trigonal TlGaSSe (P3m1) / PBE+D3(BJ) / unit cell volume: 204.6 Å³ / number of formula units Z: 2
BeZnGe2As4 (I-4) / r2SCAN+rVV10 / unit-cell volume: 334.4 Å³ / number of atoms in the cell: 16
orthorhombic RaLaAlO4 (P2_12_12_1) / r2SCAN / unit cell volume (28 atoms): 430.9 Å³
orthorhombic SrCaAu2 (Amm2) / PBEsol / cell volume V: 211.8 Å³ / number of formula units Z: 2
cubic ScNiP (F-43m) / LDA / volume of the conventional unit cell: 172.2 Å³ / number of atoms in the cell: 12
YMn2Si2 (I4/mmm) / HSE06 (remark: doubtful) / conventional cell volume: 178.8 Å³ / number of atoms in the cell: 10 / volume per atom: 17.88 Å³
cubic LaH3 (Fm-3m) / r2SCAN / volume of the unit cell (16 atoms): 173.1 Å³
Cd4HgSeTe4 (R3m) / PBEsol / unit cell volume (hexagonal axes, 30 atoms): 989.4 Å³
monoclinic V7O15 (C2/m) / r2SCAN+U / conventional cell volume (Z = 4): 1034 Å³
rhombohedral Zr2Zn2C (R-3m) / r2SCAN / unit cell volume (hexagonal axes, Z = 3): 248.2 Å³
NaBe2In3F8 (P-3m1) / r2SCAN / unit cell volume: 209.4 Å³ / number of atoms in the cell: 14
cubic YRuZn4 (F-43m) / PET-OMAD-S (machine-learned potential) / volume of the conventional unit cell: 361.1 Å³ / number of formula units Z: 4
Rb4PbP2Se8 (Ibam) / r2SCAN+rVV10 / cell volume: 1841 Å³ / number of formula units Z: 4
trigonal HfCrC (P3m1) / PBEsol / unit cell volume (Z = 1): 37.62 Å³
ScLaAl2O6 (P-3m1) / PBEsol / cell volume (Z = 1): 117.8 Å³
hexagonal Pt6Ge2Si (P-6) / PBE / volume of the unit cell: 140.0 Å³ / number of atoms in the cell: 9
rhombohedral Sr2Mg3Ag (R-3m) / PBE / unit cell volume (hexagonal axes): 527.9 Å³ / number of formula units Z: 3 / volume per atom: 29.33 Å³
tetragonal TaNi6Sn (P4/mmm) / HISS / unit cell volume (8 atoms): 96.37 Å³
orthorhombic Pt2GeSi (Pmc2_1) / r2SCAN / volume of the conventional unit cell: 252.3 Å³ / number of formula units Z: 4
Sn2Re2Se5Te3 (P3m1) / r2SCAN+rVV10 / conventional cell volume: 302.2 Å³ / number of formula units Z: 1
Y2RuAgC (P4/mmm) / PBEsol / unit cell volume (Z = 1): 93.57 Å³
orthorhombic Mn5Co2Ga (Pmn2_1) / r2SCAN / unit cell volume (Z = 2): 208.3 Å³
tetragonal Pt5Al (P4/mmm) / PET-OMat-S (machine-learned potential) / unit-cell volume (Z = 1): 91.45 Å³
monoclinic YGa2Si2 (C2/m) / r2SCAN / unit cell volume (Z = 2): 189.0 Å³ / volume per atom: 18.90 Å³